With HSE06 hybrid DFT, we obtain for Ba6MgSe8Zn in R32 a volume of the conventional unit cell (hexagonal axes) of 1587 Å³ and a number of formula units Z of 3.
Calculations on Al2CHf6N in C2/m with DFT (PBE) yield a cell volume (20 atoms) of 342.0 Å³.
With vdW-DF-cx, we obtain for vanadium disilicide (VSi2) in I4/mmm a unit cell volume (6 atoms) of 76.86 Å³.
Calculations on BaCaO6Os in P3 with MACE-MPA-0 (machine-learned potential) yield a unit cell volume (Z = 1) of 124.8 Å³.
Calculations on AsGePZn in Cc with MACE-MPA-0 (machine-learned potential) yield a unit cell volume of 350.2 Å³ and a number of atoms in the cell of 16.
Calculations on BaGd7HfO16Sc7 in Cm with r2SCAN meta-GGA yield a unit cell volume of 1144 Å³ and a number of formula units Z of 2.
With PBE+U, we obtain for FO3V2 in C2/m a unit-cell volume (Z = 8) of 527.5 Å³.
With r2SCAN meta-GGA, we obtain for Al4Ga3Nb in I4/mmm a unit cell volume (16 atoms) of 261.1 Å³.
With r2SCAN meta-GGA, we obtain for HgNPbZr2 in P-3m1 a cell volume V (10 atoms) of 202.6 Å³.
Calculations on FeMnO2 in I-42d with r2SCAN+U yield a unit cell volume (Z = 4) of 204.5 Å³.
With DFT (PBEsol), we obtain for lanthanum lutetium oxide (LaLuO3) in P-6m2 a cell volume (5 atoms) of 98.02 Å³ and a volume per atom of 19.60 Å³.
Calculations on Al2In3N2Sb3 in R3m with DFT (PBEsol) yield a volume of the conventional unit cell (hexagonal axes, 30 atoms) of 714.9 Å³ and a volume per atom of 23.83 Å³.